Simulation summary

[r2SCAN+rVV10 with HSE06 band edges] tetragonal BaTe3(001) covered by β-YSF(10-10): VBM of the film relative to the substrate = -1.05 eV, CBM of the film relative to the substrate = 1.10 eV
[r2SCAN] Hf5Al3 in P63/mcm: magnetisation μ_0M = 0.038 T, P(E_F) = 4 %
[r2SCAN+rVV10] Ag3TaTe4 in P-43m: centroid of the Ag-projected phonon DOS = 97 cm-1, centroid of the Ta-projected phonon DOS = 135 cm-1, centroid of the Te-projected phonon DOS = 118 cm-1
[r2SCAN] Cu6MnCm4S10 in P-1: E above hull = 12 meV atom⁻¹, atomization energy per atom = 4.69 eV per atom, crystallographic density D_x = 7.50 g/cm^3, total magnetic moment = 0.00 μB per formula unit, SOC-corrected formation energy = -1.281 eV per atom
[PBEsol] AgScZr2 in Pmm2, orthorhombic: D(E) averaged from about 0.2 eV below to about 0.2 eV above E_F = 1.119 states/eV per atom, mean Fermi velocity ⟨v_F⟩ = 2.352 10⁵ m/s, shear modulus (VRH average) = 37.22 GPa, Young's modulus (Voigt–Reuss–Hill average) = 98.30 GPa, orientationally averaged unscreened plasma frequency = 3.626 eV, in-plane Drude plasma frequency = 3.798 eV
[r2SCAN] Sr3Cu2IrO9 in P-3m1, trigonal: N_4d(E_F) of Sr in states/(eV·Sr atom) = 0.020, N_3d(E_F) of Cu in states/(eV·Cu atom) = 0.13, N_5d(E_F) of Ir in states/(eV·Ir atom) = 0.70, N_2p(E_F) of O in states/(eV·O atom) = 0.17
[PBEsol] MgIrLi2 in P4/mmm, tetragonal: lowest optical phonon frequency at Γ (imaginary shown as negative) = 165.8 cm-1
[r2SCAN+rVV10] HgAlSbTe in R3m, rhombohedral: net spin moment = 0.00 Bohr magnetons per atom
[r2SCAN+rVV10] P4/nmm CuMnAs(001) on F-43m AlP(100) (remark: this method failed a lab check: work of separation): work of separation per unit area = 2.45 J/m^2
[HSE06] Ga2Rh4O9 in P-3c1: volume = 10.2 Å³/atom
[PET-OMat-S (machine-learned potential)] HfPtAl in P-62c, hexagonal, Ni substituting for Pt (9-fold site), substitution level 1/12: energy of substitution = 1.25 eV
[r2SCAN+rVV10] ZnH2Cl2 in P42/mmc, tetragonal (remark: At 298 K the displacement of H is too large for harmonic theory to hold): vibrational free energy F_vib at T = 50 K = 87 meV atom⁻¹, vibrational free energy F_vib at T = 100 K = 83 meV atom⁻¹, vibrational free energy F_vib at T = 200 K = 66 meV atom⁻¹, vibrational free energy F_vib at T = 298 K = 39 meV atom⁻¹, vibrational free energy F_vib at T = 600 K = -82 meV atom⁻¹, vibrational free energy F_vib at T = 1000 K = -297 meV atom⁻¹
[HSE06+SOC] 2H-GaSb: Seebeck coefficient at zero doping and 300 K with 1/τ(E) ∝ DOS(E) = -190 uV/K, Seebeck coefficient at zero doping and 600 K with 1/τ(E) ∝ DOS(E) = -294 uV/K, Seebeck coefficient at zero doping and 900 K with 1/τ(E) ∝ DOS(E) = -226 uV/K
[r2SCAN] amorphous Mo57N24Zn19 (remark: a learned potential made the glass): constant-volume specific heat (harmonic approximation, 100 K) = 0.172 kJ/(kg K), constant-volume specific heat (harmonic approximation, 150 K) = 0.229 kJ/(kg K), constant-volume specific heat (harmonic approximation, 200 K) = 0.264 kJ/(kg K), constant-volume specific heat (harmonic approximation, 250 K) = 0.288 kJ/(kg K), constant-volume specific heat (harmonic approximation, 300 K) = 0.303 kJ/(kg K), constant-volume specific heat (harmonic approximation, 400 K) = 0.322 kJ/(kg K)
[r2SCAN] Pt2SnSe3 in P-3m1: reflectivity (450 nm) = 49 %, reflectivity (550 nm) = 48 %, reflectivity (633 nm) = 50 %, reflectivity (650 nm) = 49 %
[r2SCAN+SOC] ScTiCo2Sb2 in Pmn21: E_MCA = 0.0010 meV per magnetic atom
[HSE06] HfZr2Pt4Bi4 in I-42m: theoretical electronic band gap = 0.60 eV
[r2SCAN with HSE06 band edges] Ga2SiS in I-42d, tetragonal, S vacancy (remark: further charges may be stable): ZPL (h⁺ capture at q = -2) = 1.11 eV, relaxation energy E_rel (hole capture, initial charge -2) = 0.22 eV, mean phonon energy of the q → q + 1 hole-capture transition with q = -2 = 16 meV, lower bound to the Huang-Rhys S factor for hole capture at a centre in charge state -2 = 13.8, classical hole capture barrier from the configuration coordinate diagram (initial charge -2) = 0.88 eV, emission peak energy for radiative hole capture in charge state -2 = 0.89 eV
[r2SCAN] Co2AlSi in Fm-3m, cubic: crystallographic density D_x = 6.65 g/cm^3, energy relative to the most stable decomposition products = -3 meV atom⁻¹, atomization energy per atom = 4.95 eV per atom, density of states at the Fermi level = 0.25 per eV per atom
[r2SCAN] Sc2S3 in Fddd (remark: without LO-TO splitting): top zone-centre optical mode = 376 cm-1
[r2SCAN] CoNi3 in I4/mmm, tetragonal: average Bader charge of Co = 0.20 e, average Bader charge of Ni = -0.07 e
[r2SCAN+rVV10] film of CsCl-type TmTl(111) on rhombohedral InSe(0001) (remark: this method failed a lab check: work of separation): work of separation per unit area = 1.56 J/m^2
[PBEsol] Na2AlH5 in P4/mmm, tetragonal: volume = 12.0 Å³/atom
[r2SCAN] HfPdAgCd in F-43m, cubic: lowest optical phonon frequency at Γ (imaginary shown as negative) = 100.0 cm-1